First-principles data

Boltzmann transport at a constant relaxation time (r²SCAN's bands fitted to HSE06's, with spin-orbit coupling) predicts that hexagonal HgP2 (P6_3/mmc) has a Seebeck coefficient at 600 K and an electron concentration of 10²¹ cm⁻³ in the constant relaxation time approximation of -69 μV K⁻¹, a conductivity mass for p-type doping of 10²¹ cm⁻³ at 600 K of 0.41 m0, a thermopower at 600 K for hole doping of 10²¹ cm⁻³ within the constant scattering time approximation of 125 μV K⁻¹, an n-type power factor anisotropy at 600 K (best-axis peak over worst-axis value at the same doping) of 2.0, a ratio of the maximum p-type power factor along the best axis to the worst-axis power factor at the same carrier concentration and 600 K of 1.0 and a Nv*K* at 600 K for an electron density of 10²¹ cm⁻³ of 11.0.